Task: estimate the PBEsol result for MgTlP (P4/nmm).
Answer: average volume per atom 22.8 Å³ per atom